| crystal | space group | method | remark | total spin moment per formula unit [μB] |
|---|---|---|---|---|
| cubic PrMnNi4 | No. 216 | r2SCAN meta-GGA | 4f moments left out | 5.8 |
| tetragonal YAlSe | No. 129 | r2SCAN meta-GGA | - | 0.00 |
| triclinic Ag2CrSnO5 | No. 1 | r2SCAN meta-GGA | another spin order may be lower | 2.00 |
| rhombohedral ScTe (scandium monotelluride) | No. 166 | r2SCAN+rVV10 | - | 0.00 |
| hexagonal UPdGa | No. 189 | DFT (PBEsol) | other calculations of this phase find no net moment | 2.09 |
| tetragonal Sc3Mn2Pd | No. 123 | DFT (PBEsol) | another spin order may be lower | 3.40 |
| monoclinic Sc6Mn3Ni7Ga2 | No. 12 | r2SCAN meta-GGA | the magnetic order is undecided | 0.00 |
| Re(NH3)2O(OH)2·2H2O | P-1 | r2SCAN+rVV10 | the magnetic order is undecided | 1.0 |
| triclinic Sc2CrMoN5 | No. 2 | r2SCAN meta-GGA | - | 0.00 |
| hexagonal WV3S8 | No. 187 | HLE17 | another spin order may be lower | 3.01 |
| tetragonal Fe3Rh4Si | No. 139 | r2SCAN meta-GGA | - | 12.6 |
| cubic BaCr4InO7 | No. 216 | DFT (PBEsol) | another spin order may be lower | 13.0 |
| orthorhombic Y2MnCo2 | No. 71 | DFT (PBEsol) | other calculations of this phase find no net moment | 2.93 |
| hexagonal Fe6GaGe2 | No. 189 | rMGGAC | another spin order may be lower | 14.56 |
| tetragonal HoY2O4I | No. 123 | mBEEF | another spin order may be lower | 4.0 |
| tetragonal dimanganese antimonide | No. 129 | r2SCAN meta-GGA | the magnetic order is undecided | 0.9 |
| trigonal BiPtTiO6 | No. 147 | r2SCAN+rVV10 | - | 0.00 |
| orthorhombic perovskite neodymium gallium oxide | - | r2SCANh | 4f moments left out | 0.00 |
| RbGd2Se6 | Immm | r2SCAN meta-GGA | the magnetic order is undecided | 13.70 |
| tetragonal CrTe (chromium(II) telluride) | No. 129 | r2SCAN+rVV10 | the magnetic order is undecided | 4.0 |
| Ti5MoC6 | C2/m | r2SCAN meta-GGA | - | 0.00 |
| rhombohedral Ti3W13 | No. 166 | r2SCAN meta-GGA | - | 0.00 |
| Sr3Cu4Tc2O5S4 | C2/m | r2SCAN meta-GGA | - | 0.00 |
| hexagonal ThRh3B | No. 187 | r2SCAN meta-GGA | - | 0.00 |
| CsCl-type silver monobromide | - | r2SCAN meta-GGA | - | 0.00 |
| Cd4ZnO5 | I-4 | r2SCAN meta-GGA | - | 0.00 |
| hexagonal MgCdInAsSe2 | No. 186 | r2SCAN meta-GGA | - | 0.00 |
| tetragonal TlLaF4 | No. 123 | r2SCAN meta-GGA | - | 0.00 |
| tetragonal Ca3Fe2O6 | No. 139 | DFT-LDA | doubtful; other calculations of this phase find no net moment | 5.29 |
| monoclinic ZnGaAlSiN4 | No. 7 | r2SCAN+rVV10 | - | 0.00 |
| rhombohedral PbCO3 (lead(II) carbonate) | No. 155 | rev-vdW-DF2 | - | 0.00 |
| monoclinic LiTl2US4 | No. 10 | r2SCAN meta-GGA | - | 0.00 |